Simulation summary

When Hf4SiGe3 (Pm) is calculated with SCAN (remark: doubtful: it includes the strain energy of another functional's geometry), the alloy formation enthalpy from the Pnma parent compounds HfSi and HfGe is 5.196 meV per atom.

We ran r2SCAN with HSE06 band edges on F(O) in RbAlSiO4 (Pna21) (Wyckoff site 4a, x = 0.01, y = 0.41, z = 0.52) and found that its ZPL energy for hole capture by the 0 charge state is 5.12 eV, its relaxation energy for hole capture in charge state 0 is 3.25 eV, its mean energy of the phonons coupled to hole capture by a centre of charge 0 is 51 meV, its lower limit of the Huang-Rhys parameter for hole capture at q = 0 is 63.4, its classical hole capture barrier from the configuration coordinate diagram (initial charge 0) is 0.27 eV and its emission maximum assuming radiative hole capture by a center of charge 0 is 1.87 eV.

As measured, FeSe (phase not stated) has a formation enthalpy of -16.5 kcal/mol (298 K, precipitated). When ferrous selenide (P2/c) is calculated with r2SCAN+rVV10, the formation energy from the elements is -0.35 eV atom⁻¹.

When delafossite copper scandium oxide (R-3m) is calculated with r2SCAN, the hole Fröhlich polaron binding energy is 148 meV and the Fröhlich binding energy for electrons is 85 meV.

We ran r2SCAN on Y3AuZn2Al2Ga (Amm2) and found that its electronic density of states near the Fermi level (within about 0.4 eV) is 0.441 states/eV per atom and its alloy formation enthalpy from the P-62m parent compounds Y3AuZn2Al3 and Y3AuZn2Ga3 is -2.925 meV per atom.

When Ca5CrN5 (C2/m) is calculated with HSE06, the calculated direct gap Eg^dir is 0.77 eV and the calculated band gap with SOC is 0.59 eV.

When a-Al0.85Sc0.15O1.23N0.18 is calculated with r2SCAN+rVV10 (remark: a learned potential made the glass; this method failed its lab check; its conductivities tend to be low), the kAF (T = 100 K) is 0.553 W/m-K, the kAF (T = 150 K) is 0.872 W/m-K, the kAF (T = 200 K) is 1.12 W/m-K, the kAF (T = 250 K) is 1.29 W/m-K, the kAF (T = 400 K) is 1.59 W/m-K and the kAF (T = 500 K) is 1.69 W/m-K.

When the (110) surface of Ca3SnS4 (Pm-3m) is calculated with r2SCAN, the surface energy per unit area is 0.56 J m⁻².

When MnFe2Zn6 (C2/m) is calculated with r2SCAN, the spontaneous magnetization is 0.83 T and the spin polarisation at the Fermi level is -14 %.

We ran r2SCAN with HSE06 band edges on Li on Mg's site in CuMg2InS4 (I-42m) (remark: further charges may be stable) and found that its zero-phonon energy for electron capture at a centre of charge 0 is 1.80 eV, its relaxation energy E_rel (electron capture, initial charge 0) is 0.12 eV, its peak emission energy Eem for electron capture at charge 0 (if radiative) is 1.68 eV and its full width at half maximum of the emission band at 300 K for electron capture at charge 0 is 0.18 eV.

When Np(HPO3)2 (C2/m) is calculated with r2SCAN+rVV10, the minimum hydrogen–phosphorus bond distance d_min is 1.40 Å, the minimum phosphorus–oxygen bond distance d_min is 1.52 Å and the minimum neptunium–oxygen bond distance d_min is 2.22 Å.

We ran optB88-vdW on Sr6Te5Se (C2/m) (remark: doubtful: it includes the strain energy of another functional's geometry) and found that its formation energy from the elements is -1.90 eV atom⁻¹.

When LaZn3As3 (P63/m) is calculated with r2SCAN+rVV10, the calculated energy gap is 0.66 eV.

When WVSTe3 (P3m1) (in the WMoSTe3 lattice) is calculated with rev-vdW-DF2, the electronic density of states near the Fermi level (within about 0.4 eV) is 0.454 states/eV per atom, the spin polarization P close to the Fermi level is -12.26 % and the largest single-site spin moment (m_max) is 0.761 μ_B.

We ran r2SCAN+rVV10 on RbCu2Br3 (Cmcm) (remark: without LO-TO splitting) and found that its top zone-centre optical mode is 217 1/cm.

We ran r2SCAN on Zr3Ti3N (P1) (at p = 6 GPa) and found that its cell volume per atom is 17.3 Å³ per atom.

When HfCu6Ga6 (Immm) is calculated with r2SCAN, the ε2^inter(0.5 eV) is 83, the ε2^inter(0.75 eV) is 43, the ε2^inter(1 eV) is 34, the ε2^inter(1.25 eV) is 29, the ε2^inter(1.5 eV) is 27 and the ε2^inter(2 eV) is 23.

When Ca2GeN (Cmcm) is calculated with r2SCAN, the D_calc is 3.53 g/cm^3 and the bulk modulus (K) is 58.9 GPa.

We ran HSE06 + spin-orbit coupling on hole-type charge carriers in stannite Ag2CdSnS4 and found that its maximum S²σ/τ at 300 K for abs(S) ≥ 100 μV/K is 10 ×10¹⁰ W/(m K² s).

We ran r2SCAN on CaZn5Ga2 (Immm) and found that its Vzz(Ca) is -0.90 ×10²¹ V/m², its η of the EFG at Ca is 0.64, its abs(CQ) for Ca is 0.884 MHz, its highest Ca NQR frequency is 0.181 MHz, its Vzz(Ga) is 2.19 ×10²¹ V/m² and its η of the EFG at Ga is 0.40.

We ran r2SCAN+rVV10 on Cs3ScPo3 (C2/m) and found that its average Bader volume of Cs is 43.8 Å3, its average Bader volume of Sc is 14.2 Å3 and its average Bader volume of Po is 67.5 Å3.

We ran r2SCAN on Sc4MgRh (F-43m) and found that its electron population outside the atomic regions per formula unit is 0.48.

When V on Zn's site in BaZn3V2O8(OH)2 (R-3m) is calculated with r2SCAN with HSE06 band edges (remark: By its imaginary polar vibration the perfect crystal would distort at 0 K, and these numbers are for the undistorted form), the acceptor ionization energy (0/-1) is 4.03 eV and the Ec − ε(0/-1) is 0.63 eV.

We ran r2SCAN+rVV10 on C20H16FeN6O10 (P-1) and found that its calculated direct gap Eg^dir is 0.63 eV.

We ran r2SCAN on Rb3GaO3 (C2/m) and found that its static εr is 8.9.

When loellingite iron diarsenide (at p = 8 GPa) is calculated with r2SCAN, the bulk modulus K is 188 GPa.

We ran Boltzmann equation in r2SCAN+U on chromous orthosilicate (Fddd) and found that its proportion of κ_lat due to intermode phonon tunnelling at 600 K (Boltzmann transport, r²SCAN+U) is 11.06 % and its r2SCAN+U BTE mode-averaged phonon linewidth normalized by frequency at 600 K is 3.30 %.

When Ba2MoO5 (P1) is calculated with r2SCAN, the elastic shear modulus is 19.4 GPa, the Young's modulus is 50.6 GPa, the Poisson's ratio is 0.30, the D_calc is 4.81 g/cm^3, the bulk modulus (K) is 42.8 GPa and the Ranganathan–Ostoja-Starzewski anisotropy index is 0.99.

We ran r2SCAN with HSE06 band edges on Mg(La) in La3AgSiSe7 (P63) (remark: further charges may be stable) and found that its ε(+1/-1) − Ev is 0.16 eV and its Ec − ε(+1/-1) is 2.20 eV.

We ran r2SCAN + spin-orbit coupling on holes in Cd4ZnSe5 (R3m) (remark: The undoped crystal's own electrons and holes change the coefficient by 10 μV/K or more up to 10¹⁸ per cm³ at 900 K, and the second set's often at heavier doping and lower temperature too. Those values hang on the gap, and on giving electrons and holes the same relaxation time. r2SCAN usually makes a gap too narrow. HSE06 gives these bands a gap of 1.45 eV) and found that its maximum power factor per unit relaxation time (PF/τ) at 300 K is 4.6 ×10¹⁰ W/(m K² s) and its maximum power factor per unit relaxation time (PF/τ) at 900 K is 35 ×10¹⁰ W/(m K² s).

When SrRh6Sn3Si (P-6m2) is calculated with r2SCAN, the DOS at the Fermi level is 0.53 per eV per atom.

We ran PBEsol+SOC on CaRhCoP2 (I-4m2) and found that its electronic density of states near the Fermi level (within about 0.2 eV) is 0.606 states/eV per atom, its largest single-site spin moment (m_max) is 0.676 μ_B and its largest magnitude of the atomic orbital moment μL is 0.045 μ_B.